Sb2Se2S (space group No. 160) was studied in r²SCAN+rVV10, where its monolayer thickness excluding van der Waals radii equals 6.77 Å, its layer strain upon isolation from the bulk equals -0.3 %, its interlayer spacing in the crystal equals 9.54 Å and its shortest distance between atoms in adjacent layers equals 3.62 Å.